Calculated properties

Hf2 Nb1 Ru3 (P4/mmm) by r2SCAN meta-GGA -> ratio of absorption cross-section to particle volume for a small sphere suspended in water at wavelengths of 400 to 700 nm 9.1 μm²/μm³, ratio of absorption cross-section to particle volume for a small sphere suspended in water at wavelengths of 700 to 1350 nm 5.0 μm²/μm³
Ge4 La3 N11 Ti2 (P4bm) by TASK -> calculated min. direct gap minus E_g (TASK mGGA) 0.05 eV
Cr3 Ta2 V1 (P6₃/mmc) by r2SCAN meta-GGA -> magnetic moment per atom 0.00 μB per atom
Cl4 Cs1 Na2 Tl1 (P2/m) by r2SCAN meta-GGA (remark: without LO-TO splitting) -> highest-frequency Γ mode without LO–TO splitting 176 cm-1
glassy Sb₄₉Te₅₁ (at.%) by r²SCAN+rVV10 (remark: a learned potential made the glass) -> density d 5.92 g/cm³
KAgSbSe3 (P21/m) by r²SCAN+rVV10 -> EFG V_zz (Sb) -2.79 ×10²¹ V/m², antimony electric field gradient (EFG) asymmetry parameter 0.10, abs(C_Q) for Sb 36.6 MHz, position of the highest-frequency peak in the antimony NQR spectrum 11.0 MHz
Pm3̄m ruthenium aluminide (110)/P6₃/mmc cadmium(0001) interface by r²SCAN+rVV10 -> interfacial work of separation 2.24 J m-2, shortest film–substrate distance 2.69 Å, ΔΦ (RuAl relative to Cd) 0.97 eV
Au1 Ca1 Rh1 (Imma) by r2SCAN meta-GGA -> unscreened Drude plasma frequency ħω_p 4.07 eV, lowest unscreened intraband plasma energy over electric-field directions 3.83 eV, lowest volume plasmon energy E_p 10.80 eV, quasi-static Q_LSPR (−ε_1/ε_2) at 633 nm 0.36, percentage of solar radiation absorbed by an opaque slab 36 %, VLT (10 nm film) 26 %
Ni6 Y5 (Cmmm) by r2SCAN meta-GGA -> imaginary part of the interband dielectric function at 3 eV 12, imaginary part of the interband dielectric function at 5 eV 5.0
Al1 Ta8 (R3̄) by r²SCAN+D4 -> second-highest principal plasma energy divided by the highest 1, flat-surface solar absorptance 35 %
glassy (Ta₂O₅)₀.₅(La₂O₃)₀.₂₅(Nb₂O₅)₀.₂₅ by r²SCAN+rVV10 (remark: a learned potential made the glass) -> isochoric specific heat capacity from harmonic phonons at 100 K 0.150 J g⁻¹ K⁻¹, isochoric specific heat capacity from harmonic phonons at 150 K 0.217 J g⁻¹ K⁻¹, isochoric specific heat capacity from harmonic phonons at 200 K 0.267 J g⁻¹ K⁻¹, isochoric specific heat capacity from harmonic phonons at 250 K 0.304 J g⁻¹ K⁻¹, isochoric specific heat capacity from harmonic phonons at 300 K 0.332 J g⁻¹ K⁻¹, isochoric specific heat capacity from harmonic phonons at 400 K 0.369 J g⁻¹ K⁻¹
O4 Pr4 Se3 (Amm2), absolute temperature 600 K by r2SCAN meta-GGA -> third-order anharmonic force in classically sampled thermal configurations as a percent of the harmonic force 24, percentage share of four-phonon interactions in the scattering of heat-conducting phonons 11, percentage of lattice thermal conductivity from wave-like tunnelling 11
WB2 (R-3m) by r2SCAN meta-GGA (remark: metallic, and in good metals electrons carry most of the heat) -> B/G 1.25, longitudinal speed of sound 7.47 km s⁻¹, transverse sound velocity 4.65 km s⁻¹, average sound velocity 5.12 km s⁻¹, θ_D 719 K, minimal lattice thermal conductivity (k_min) 2.1 W/m-K
Ni6BP2 (P-62m) by r2SCAN meta-GGA -> maximum phonon energy 73 meV
Al2 Ba1 Ga2 (I4/mmm) by r2SCAN meta-GGA -> mean ε2 over 800–2500 nm (interband only, no Drude term) 24
Ag1 In2 Na1 Se4 (I4̄2m) by GW (G₀W₀@r²SCAN) -> calculated minimum direct band gap 1.506 eV